Computed values

| Formula | Space group | Functional | Result |
|---|---|---|---|
| Bi3RuO7 | C222_1 | r2SCAN | field gradient Vzz (Ru) -1.40 ×10²¹ V/m²; field gradient's asymmetry (Ru) 0.70; quadrupole coupling size (Ru) 15.5 MHz; highest NQR line (Ru) 4.32 MHz |
| RuNiCu | P4mm | vdW-DF-cx | density of states within about 0.2 eV of the Fermi level 1.232 states/eV per atom; spin polarisation near the Fermi level -5.02 %; largest spin moment on one atom 0.303 μB |